First-principles data

At the r2SCAN level, Pu2TcIn [P4/mmm] shows a reflectance (450 nm) of 56 %, a reflectance (550 nm) of 62 %, a reflectance (633 nm) of 63 % and a reflectance (650 nm) of 63 %.
At the r2SCAN with HSE06 band edges level, a vanadium-on-Ta substitution in Ta2O3(TeO3)2 [P21/c] (Wyck. 4e, frac. coords 0.37 0.0 0.6, defect's lowest-energy growth limit) shows a formation energy with Fermi level at valence band top (charge -1) of 3.56 eV and a formation energy with Fermi level at valence band top (charge -2) of 6.90 eV.
At the PBEsol level, Pb3Sn3Se4Te2 [C2/m] (+2.25% shear strain between [010] and [001]) shows an energy relative to the unstrained cell of 0.761 meV/atom and a shear stress of 0.371 GPa.
According to r2SCAN+rVV10, RhIrTe4 [P2/m] has a states at the Fermi level per eV per atom of its element (Rh 4d) of 0.33, a states at the Fermi level per eV per atom of its element (Ir 5d) of 0.48, a states at the Fermi level per eV per atom of its element (Te 5s) of 0.014 and a states at the Fermi level per eV per atom of its element (Te 5p) of 0.58.
At the r2SCAN+rVV10 level, La10Al5Br4 [I4/mcm] shows a unscreened plasma energy of free electrons of 1.35 eV, a least unscreened plasma energy over polarisations of 0.96 eV, a lowest plasmon of 10.99 eV, a plasmonic quality −ε1/ε2 at 633 nm of 0.02, a sunlight absorbed by an opaque piece of 47 % and a daylight through a 10 nm film of 29 %.
At the r2SCAN level, KHg2RhF8 [P2/m] shows a hole mass (at 13° from [10−1]) of 5.8 m_e, a hole mass (along [101]) of 12 m_e and a hole mass (along b) of 29 m_e.
At the r2SCAN level, Y3Ir2Cu2Si4 [Immm] shows a states at the Fermi level per eV per atom of its element (Y 4d) of 0.91, a states at the Fermi level per eV per atom of its element (Ir 5d) of 0.26, a states at the Fermi level per eV per atom of its element (Cu 3d) of 0.099 and a states at the Fermi level per eV per atom of its element (Si 3p) of 0.24.
According to r2SCAN+rVV10, the (110) surface of Bi2O2Se [C2/c] (ending in Se over Bi, from the bulk band edges) has a surface ionization energy of 5.13 eV. Experiment gives Bi2O2Se (I4/mmm) a surface ionisation energy of 5.1 eV (n-type, valence band level).
At the r2SCAN level, ScAgAu4 [C2/m] shows a volume of 18.1 Å³ per atom.
According to HSE06, the (100) surface of Ba2SnBi2 [Cmc21] (9.4 Å film) has a calculated band gap of 0.76 eV.
At the HSE06 level, DyPaO4 [P4/mmm] (elements: metals) shows an energy of the cheapest swap of two unlike atoms of 0.25 eV.
At the PBEsol level, La2NiZn [Amm2] (pressurized to 4.5 GPa) shows a lowest optical phonon at the zone centre (negative if imaginary) of 60.70 cm⁻¹.